Simulation summary

When amorphous Si75P18Al7 oxide is calculated with r2SCAN meta-GGA (remark: a learned potential made the glass), the low-frequency dielectric constant is 4.065.